{"formula": "GeNiRuSi", "sg": "P4mm", "xc": "PBE", "conventional cell volume [Å³]": 51.48, "number of atoms in the cell": 4}
{"formula": "CdS3Sr2", "sg": "Immm", "xc": "TM", "unit-cell volume (12 atoms) [Å³]": 297.3}
{"formula": "Mg2N2Sr", "sg": "P-3m1", "xc": "PBEsol", "cell volume V (Z = 1) [Å³]": 71.10, "volume per atom [Å³]": 14.22}
{"formula": "C3Ge3Pb2", "sg": "P3m1", "xc": "PET-OMat-S (machine-learned potential)", "unit cell volume [Å³]": 143.2, "number of formula units Z": 1}
{"formula": "fcc palladium", "xc": "PBE", "volume of the conventional unit cell (4 atoms) [Å³]": 61.30}
{"formula": "AuFeHfSi2", "sg": "I-4m2", "xc": "PBEsol", "unit cell volume (Z = 2) [Å³]": 148.7, "volume per atom [Å³]": 14.87}
{"formula": "Pb3S2SnTe2", "sg": "P4/mmm", "xc": "r²SCAN", "unit-cell volume [Å³]": 245.0, "number of atoms in the cell": 8, "volume per atom [Å³]": 30.62}
{"formula": "LaYCoNiSe6", "sg": "R3", "xc": "rSCAN", "unit cell volume (hexagonal axes, Z = 3) [Å³]": 622.4}
{"formula": "AuCa2Zn6", "sg": "P-3m1", "xc": "r²SCAN", "conventional cell volume [Å³]": 165.4, "number of formula units Z": 1}
{"formula": "NbNiSi", "sg": "Imma", "xc": "SevenNet-0 (machine-learned potential)", "unit-cell volume (12 atoms) [Å³]": 159.3}
{"formula": "Al3Cl13Cs2Li2", "sg": "P1", "xc": "r²SCAN+rVV10", "conventional cell volume (Z = 1) [Å³]": 536.2}
{"formula": "Au3Cs3P2", "sg": "R-3m", "xc": "MACE-MPA-0 (machine-learned potential)", "unit cell volume (hexagonal axes, Z = 3) [Å³]": 858.2, "volume per atom [Å³]": 35.76}
{"formula": "Ca2NbO6Sc", "sg": "P4/mmm", "xc": "SevenNet-l3i5 (machine-learned potential)", "unit-cell volume (Z = 1) [Å³]": 133.3, "volume per atom [Å³]": 13.33}
{"formula": "Ge3SeSnTe3", "sg": "Pm", "xc": "LDA", "cell volume (8 atoms) [Å³]": 205.2}
{"formula": "BaCaSn", "sg": "P6_3mc", "xc": "r²SCAN", "cell volume [Å³]": 225.7, "number of formula units Z": 2, "volume per atom [Å³]": 37.61}
{"formula": "SrTa2O6", "sg": "P-31m", "xc": "PBEsol", "volume of the unit cell [Å³]": 129.0, "number of atoms in the cell": 9}
{"formula": "MoSe4Ti", "sg": "C2/m", "xc": "rVV10", "unit cell volume (24 atoms) [Å³]": 526.5}
{"formula": "GeSn2", "sg": "P3m1", "xc": "r²SCAN", "volume of the conventional unit cell (Z = 4) [Å³]": 374.1}
{"formula": "T′-phase lanthanum copper oxide", "xc": "MACE-MPA-0 (machine-learned potential)", "unit cell volume [Å³]": 205.4, "number of formula units Z": 2}
{"formula": "SrPtAs", "sg": "P63/mmc", "xc": "LDA", "volume of the conventional unit cell [Å³]": 135.8, "number of formula units Z": 2}
{"formula": "AgBr6GdNa2", "sg": "C2", "xc": "r²SCAN+rVV10", "volume of the unit cell [Å³]": 591.4, "number of atoms in the cell": 20, "volume per atom [Å³]": 29.57}
{"formula": "B2ClCo2Pr2", "sg": "I4/mmm", "xc": "r²SCAN", "volume of the unit cell (14 atoms) [Å³]": 230.7, "volume per atom [Å³]": 16.48}
{"formula": "Ca4ClHN2", "sg": "R-3m", "xc": "r²SCAN", "volume of the conventional unit cell (hexagonal axes) [Å³]": 418.6, "number of atoms in the cell": 24}
{"formula": "Au4PtY", "sg": "F-43m", "xc": "PBEsol", "cell volume (24 atoms) [Å³]": 442.7}
{"formula": "Ga2Pd5Sn", "sg": "I4/mcm", "xc": "r²SCAN", "cell volume [Å³]": 498.9, "number of atoms in the cell": 32}
{"formula": "NaCaAsO4", "sg": "I-4", "xc": "r²SCAN", "volume of the conventional unit cell (Z = 2) [Å³]": 244.6, "volume per atom [Å³]": 17.47}
{"formula": "AlNi", "sg": "P3m1", "xc": "PET-OMat-S (machine-learned potential)", "cell volume (6 atoms) [Å³]": 76.65, "volume per atom [Å³]": 12.78}
{"formula": "In2S2Te", "sg": "Cmc2_1", "xc": "r²SCAN+rVV10", "unit cell volume [Å³]": 588.4, "number of atoms in the cell": 20}
{"formula": "rock-salt PbTe", "sg": "Fm-3m", "xc": "PBEsol", "cell volume [Å³]": 267.4, "number of atoms in the cell": 8}
{"formula": "GeMg2O6Sn", "sg": "R3", "xc": "r²SCAN", "conventional cell volume (hexagonal axes, 30 atoms) [Å³]": 311.4}
{"formula": "BNT", "sg": "R3", "xc": "PET-OMAD-S (machine-learned potential)", "volume of the unit cell (hexagonal axes, 30 atoms) [Å³]": 349.1}
{"formula": "LuOF", "sg": "Pca21", "xc": "r²SCAN", "unit cell volume (12 atoms) [Å³]": 155.4}